Calculated properties

According to r2SCAN meta-GGA, orthorhombic LaPbH (Cmcm, no. 63) has a cell volume of 265.9 Å³ and a number of formula units Z of 4.
At the r2SCAN meta-GGA level, orthorhombic CdMn2O4 (Imma, no. 74) shows a cell volume (28 atoms) of 329.0 Å³.
At the DFT (PBE) level, RhSb3 (Im-3) shows a cell volume (Z = 8) of 822.0 Å³.
At the HSE12s+SOC level, trigonal NbTa2Mo6 (P-31m, no. 162) shows a cell volume of 144.7 Å³, a number of formula units Z of 1 and a volume per atom of 16.08 Å³.